Calculations on n-type conduction in Ga2GeO5 (Pnnm) with HSE06 + SOC yield a 300 K Seebeck coefficient when doped to 1e+18 carriers per cubic centimeter of -348 uV/K, a 300 K Seebeck coefficient when doped to 1e+19 carriers per cubic centimeter of -164 uV/K and a 300 K Seebeck coefficient when doped to 1e+20 carriers per cubic centimeter of -46 uV/K.
With HSE06 + SOC, we obtain for n-type conduction in Cu2CrS4 (I-42m) a 300 K Seebeck coefficient when doped to 1e+18 carriers per cubic centimeter of -592 uV/K, a 300 K Seebeck coefficient when doped to 1e+19 carriers per cubic centimeter of -396 uV/K, a 300 K Seebeck coefficient when doped to 1e+20 carriers per cubic centimeter of -218 uV/K and a 300 K Seebeck coefficient when doped to 1e+21 carriers per cubic centimeter of -112 uV/K.